r2SCAN meta-GGA gives Ge3Hf2Sc3 in P63/mcm, hexagonal a volume of the conventional unit cell (16 atoms) of 315.5 Å³ and a volume per atom of 19.72 Å³.
vdW-DF2 gives HfPd in P21/m, monoclinic a volume of the conventional unit cell (4 atoms) of 80.11 Å³.
HSE06 hybrid DFT predicts that La3O6Pb in C2/c, monoclinic has a volume of the conventional unit cell of 1430 Å³ and a number of atoms in the cell of 80.
DFT (PBEsol) predicts that Au2Hf3Nb2Ta in I4mm, tetragonal has a volume of the conventional unit cell of 296.8 Å³ and a number of atoms in the cell of 16.